Calculated properties

Crystal; Space group; Functional; Result
Nb5Ta; C2/m; r2SCAN+SOC; cell volume V (Z = 2) 216.2 Å³
CsCrH4; C2/m; r²SCAN; cell volume V (Z = 4) 373.0 Å³
Zr2NbTiSi4; Pm; MS-B86bl; "unit-cell volume 131.1 Å³; number of formula units Z 1; volume per atom 16.39 Å³"
CoPdB2; Amm2; HSE; "conventional cell volume 71.24 Å³; number of atoms in the cell 8; volume per atom 8.906 Å³"
In2SbAs; I-42m; r²SCAN; volume of the unit cell (32 atoms) 1015 Å³
KBeN; Cmce; r2SCAN+D4; volume of the unit cell (24 atoms) 321.2 Å³
La2TiCrO7; Cmc21; PBE+U; "cell volume 556.2 Å³; number of formula units Z 4"
Sn3Pb2Si3; Amm2; HSE; "unit cell volume 482.3 Å³; number of formula units Z 2; volume per atom 30.15 Å³"
NaZnUN3; P2_1/m; r²SCAN; volume of the conventional unit cell (12 atoms) 169.0 Å³
CaPt3CuB; P6/mmm; OFR2; conventional cell volume (Z = 2) 184.3 Å³
silica (SiO2); I-42d; r²SCAN; "volume of the conventional unit cell 178.0 Å³; number of formula units Z 4"
SrK2SiS3Se; P1; PET-MAD-S 1.6 (machine-learned potential); "conventional cell volume 214.8 Å³; number of atoms in the cell 8"
Ca3Cu2P2S; P6_3/mmc; r2SCAN+rVV10; "unit-cell volume 310.9 Å³; number of formula units Z 2"
La2YS; I4/mmm; r²SCAN; unit cell volume (8 atoms) 251.0 Å³
LuGaCl; P-3m1; r2SCAN+rVV10; volume of the conventional unit cell (6 atoms) 136.1 Å³
Cd15Be8RuO24; P1; r²SCAN; unit cell volume (48 atoms) 577.4 Å³
CoAs2O6; P-31m; r²SCAN; conventional cell volume (9 atoms) 88.91 Å³
Ga7P6As; R3m; GFN1-xTB (tight binding); "unit cell volume (hexagonal axes, Z = 3) 953.1 Å³; volume per atom 22.69 Å³"
BiSb3STe5; Pm; rVV10; "unit cell volume 332.3 Å³; number of formula units Z 1"
wurtzite cadmium selenide; -; Stillinger-Weber (force field); "cell volume V 110.7 Å³; number of formula units Z 2"
PbSn2TeSe2; I4/mmm; r²SCAN; "conventional cell volume (12 atoms) 361.0 Å³; volume per atom 30.08 Å³"
Co4NiSi5; P4/m; SevenNet-l3i5 (machine-learned potential); unit cell volume (10 atoms) 110.1 Å³
PbNbO3; Pm-3m; PET-OMAD-S (machine-learned potential); "unit-cell volume (5 atoms) 66.16 Å³; volume per atom 13.23 Å³"
CuGa15As15I; Cm; r2SCANh; "unit-cell volume 1472 Å³; number of atoms in the cell 64; volume per atom 23.00 Å³"
Mn3PtNi4; Cmmm; GGA-PBEsol; "unit cell volume 189.8 Å³; number of formula units Z 2; volume per atom 11.86 Å³"
Y3Te4; Pbam; r2SCAN+rVV10; unit-cell volume (Z = 2) 468.6 Å³
V7C3; Pnma; r²SCAN; unit cell volume (Z = 4) 411.2 Å³
Sr3Tb2Si3O12; Pnma; r²SCAN; "unit cell volume 1118 Å³; number of atoms in the cell 80"
WZnAl2; I-4m2; HSE; volume of the conventional unit cell (Z = 2) 116.7 Å³
cobalt aluminide (CoAl); R-3m; SevenNet-0 (machine-learned potential); "volume of the unit cell (hexagonal axes) 76.75 Å³; number of atoms in the cell 6; volume per atom 12.79 Å³"
HfTiSi; P4/nmm; GGA-PBEsol; "conventional cell volume 100.4 Å³; number of atoms in the cell 6; volume per atom 16.73 Å³"
W6GeSi2; P-62m; GGA-PBEsol; "cell volume 132.4 Å³; number of formula units Z 1"